We ran r²SCAN on monoclinic GaAlO3 (space group C2/m, No. 12) and found that its high-frequency edge of the phonon DOS is 851 cm-1, its highest longitudinal-optic mode frequency at the Brillouin zone centre is 851 cm-1, its centroid of the phonon DOS is 446 cm-1, its Debye temperature from the mean phonon frequency is 856 K, its largest phonon band gap is 0 cm-1 and its vibrational energy at 0 K is 83.0 meV/atom.